Computed values

At the PBEsol level, RuSr3C4 (#12) shows a conventional cell volume (Z = 2) of 288.0 Å³.

According to PBEsol, CaNa4CS (#187) has a unit-cell volume of 150.5 Å³ and a number of atoms in the cell of 7.

At the PET-OMat-S (machine-learned potential) level, kyawthuite (BiSbO4) (#15) shows a cell volume (24 atoms) of 331.4 Å³ and a volume per atom of 13.81 Å³.

According to WC, PdCuGa (I4mm) has a cell volume V of 81.25 Å³ and a number of atoms in the cell of 6.

According to LAK, Sn7Si5 (#156) has a unit cell volume of 358.2 Å³ and a number of formula units Z of 1.

According to HSE06, Pb7S2Se3Te2 (#160) has a unit-cell volume (hexagonal axes, 42 atoms) of 1659 Å³ and a volume per atom of 39.50 Å³.

At the MACE-MPA-0 (machine-learned potential) level, Pb6SSe5 (#12) shows a volume of the conventional unit cell of 713.5 Å³, a number of atoms in the cell of 24 and a volume per atom of 29.73 Å³.

According to r2SCAN, Ag β-alumina (Al11AgO17) has a unit cell volume (58 atoms) of 611.9 Å³.

At the PET-OMat-S (machine-learned potential) level, TaFe6Al (P4/mmm) shows a volume of the conventional unit cell (8 atoms) of 99.71 Å³ and a volume per atom of 12.46 Å³.

According to r2SCANh, Ba2LaFeO6 (Fm-3m) (remark: not the ground state) has a unit cell volume (40 atoms) of 587.8 Å³.

According to LDA, CaSb (P63/mmc) has a volume of the conventional unit cell of 120.7 Å³, a number of formula units Z of 2 and a volume per atom of 30.17 Å³.

According to r2SCAN, CdP4 (#14) has a cell volume (Z = 2) of 206.9 Å³ and a volume per atom of 20.69 Å³.